First-principles data

Zn₂YNaF₈ (space group I422, no. 97) by r²SCAN => E above hull 52 meV per atom, atomization energy per atom 4.51 eV per atom, calculated density 4.45 g/cm³
Sc₁₁Cu₁₂BiSr₁₂Se₃₆ (space group C2/m, no. 12) by r²SCAN => calculated density 5.39 g/cm³, formation energy with respect to competing phases 4 meV per atom, atomization energy per atom 4.49 eV per atom
cubic BeS(100)/triclinic Ca₂V₂O₇(100) stack by r2SCAN+rVV10 => work of separation 1.21 J m-2, smallest cross-interface atomic separation 1.56 Å, interface dipole barrier 1.08 eV
Al₉Ir₂La (space group I4₁/amd, no. 141) by r²SCAN (remark: metallic, and in good metals electrons carry most of the heat) => Pugh ratio (K/G) 1.98, longitudinal sound velocity 5.68 km s⁻¹, shear-wave speed c_s 3.12 km s⁻¹, mean sound velocity v_m 3.48 km s⁻¹, Debye temperature (Θ_D) 405 K, κ_min 1.0 W/m-K
Ba₂BN₂F (space group Pnma, no. 62), antisite F on the N sublattice, 4c site (0.31, 0.25, 0.74) by HSE06 => trap level E_t − E_v (2+/0) 0.95 eV, trap depth E_c − E_t (2+/0) 2.74 eV, trap level E_t − E_v (0/-) 3.40 eV, trap depth E_c − E_t (0/-) 0.29 eV
CaMn3O(PO4)3 (space group P21/m) by r2SCAN+U => mean Ca on-site force constant 99 N/m, mean Mn on-site force constant 305 N/m, mean P on-site force constant 992 N/m, mean O on-site force constant 335 N/m
Zn₄HfBa (space group P6/mmm, no. 191) by r²SCAN => reflectivity (450 nm) 49 %, reflectivity (550 nm) 50 %, reflectivity (633 nm) 48 %, reflectivity (650 nm) 48 %
Li6Sr3Pb5 (space group Immm) by r²SCAN => ε_2^inter(0.5 eV) 31, ε_2^inter(0.75 eV) 26, ε_2^inter(1 eV) 19, ε_2^inter(1.25 eV) 15, ε_2^inter(1.5 eV) 14, ε_2^inter(2 eV) 17
FeNi₃Te₄ (space group P-43m, no. 215) by r²SCAN => nickel electric field gradient (V_zz) -1.22 ×10²¹ V/m², nickel electric field gradient (EFG) asymmetry parameter 0.00, magnitude of e²qQ/h at the Ni site 4.78 MHz, highest NQR transition frequency for Ni 2.39 MHz, iron electric field gradient (V_zz) -0.21 ×10²¹ V/m², iron electric field gradient (EFG) asymmetry parameter 0.00
Mn₃V₂C₃ (space group C2/m, no. 12) by r²SCAN => V/N 10.4 Å^3/atom
Ca₂GeSe₄ (space group Pnma, no. 62) by r2SCAN + spin-orbit coupling => valence-band spin splitting 0.00 meV, VB spin-splitting coefficient α 0.00 eV Å, conduction-band spin splitting Δ_c 0.00 meV, linear spin-splitting coefficient of the conduction band 0.00 eV Å
Fe₃Sr₈N₈ (space group C2/m, no. 12) by HSE06 => theoretical E_gap 0.00 eV
GaAg₂PtSc₄ (space group R-3m, no. 166) by LDA (remark: doubtful: it includes the strain energy of another functional's geometry) => ΔH_f -0.65 eV per atom
Al₂AuBa (space group Cmcm, no. 63) by PBEsol + spin-orbit coupling => superconducting critical temperature T_c at μ* = 0.10 0.43 K, superconducting critical temperature T_c at μ* = 0.16 0.00 K
MoFe4Pt5 (space group P4/mmm) by r²SCAN => worst-axis resistivity scaling figure of merit ρ_0 × λ 43.2 ×10⁻¹⁶ Ω m²
AlGaMgTe₂Se₂ (space group P1, no. 1) by HSE06 => theoretical smallest valence-to-conduction band separation at the same k-point 2.74 eV, theoretical band gap with SOC 2.53 eV, theoretical smallest direct gap including spin–orbit coupling (SOC) 2.57 eV
SbPS₄ (antimony thiophosphate) (space group P-1, no. 2) by r2SCAN+rVV10 => splitting of the top two valence bands 0.01 eV
Sn₂TeSe₆ (space group C2/m, no. 12) by r2SCAN+rVV10 => E above hull 8 meV per atom, atomization energy per atom 3.14 eV per atom, calculated density 5.74 g/cm³, formation enthalpy with spin-orbit coupling -0.285 eV per atom
Ta3P5 (space group Cmcm), +1.5% biaxial strain in the (010) plane by PBEsol (remark: doubtful: this method may have relaxed the cell to another structure than the given one) => wavenumber of the lowest-lying optical phonon at the Brillouin zone centre (negative if imaginary) 42.18 cm⁻¹
Zn₅Au₄Cu₂ (space group P2/m, no. 10) by r²SCAN => colour parameter L* 85, CIELAB a* -1, CIELAB b* 2, C* value in CIELAB color space 2
Ca2IrGa6 (space group C2/m) by r²SCAN => worst-axis resistivity scaling figure of merit ρ_0 × λ 27.9 ×10⁻¹⁶ Ω m²
C₁₀H₁₈O₆Zn (space group P2₁/c, no. 14) by r2SCAN+rVV10 shifted to the HSE06 gap => refractive index at 589 nm in a direction 24° from the a axis 1.67, index of refraction at 589 nm for light polarized 39° from the c-axis 1.72, b-axis refractive index at 589 nm 1.73
SrCl₂F₈ (space group I422, no. 97) by r2SCAN+rVV10 => bulk modulus B_0 32 GPa
Co₁₂Mn₅Y₂ (space group R-3m, no. 166), wavelength: 633, thickness: 10 by r²SCAN => minimum principal-axis plasma energy ħω_p,min 2.82 eV, second-highest principal plasma energy divided by the highest 0.88, 633 nm reflectivity 59 %, plasmonic FOM (−Re ε/Im ε) at 633 nm 0.09, L* colour parameter 81, colour coordinate a* 1
CeTl₂I₆ (space group R-3, no. 148) by r2SCAN+rVV10 => band gap pressure coefficient -27.0 meV/GPa, theoretical band gap volume deformation potential 0.33 eV, theoretical rate of change of the minimum vertical gap with the natural logarithm of volume 0.31 eV, B 12.3 GPa
Zn₃(HPO₄)(SeO₃)₂·H₂O (21-1) surface (space group P-1, no. 2), terminated by O over HO₈Se, from the bulk band edges by HSE06 => E_vac − E_CBM 2.27 eV
Zr3Pd4P4 (space group Immm) by HSE06 => D(E) averaged from about 0.4 eV below to about 0.4 eV above E_F 0.267 states/eV per atom
orthorhombic copper germanate, biaxially strained by +1% in the (001) plane, cell otherwise fixed by HSE06+D3(BJ) (remark: not the ground state) => wavenumber of the lowest-lying optical phonon at the Brillouin zone centre (negative if imaginary) 47.81 cm⁻¹
GaV₄C₃ (space group P6₃/mmc, no. 194) by r²SCAN => unscreened Drude plasma energy 2.58 eV, smallest principal value of unscreened ħω_p 1.45 eV, energy of the lowest-lying plasmon 13.21 eV, opaque-surface solar absorptance α_sol 42 %, fraction of daylight transmitted by a 10-nm-thick film 21 %, spectral width of the hyperbolic regime 0.00 eV
WNbTa₃ (space group C2/m, no. 12) by r²SCAN => number of electrons in occupied 5d states per Ta atom 4.0, E_F-referenced center of mass of the occupied Ta 5d partial DOS -1.84 eV, number of electrons in occupied 4d states per Nb atom 4.4, E_F-referenced center of mass of the occupied Nb 4d partial DOS -1.73 eV, number of electrons in occupied 5d states per W atom 5.0, E_F-referenced center of mass of the occupied W 5d partial DOS -2.00 eV
ethylene glycol (C₂H₆O₂) by r2SCAN+rVV10 => bulk modulus B_0 13 GPa
Mn₂Rb₃Cl₂F₅ (space group I4/mmm, no. 139) by HSE06 => theoretical smallest valence-to-conduction band separation at the same k-point 5.72 eV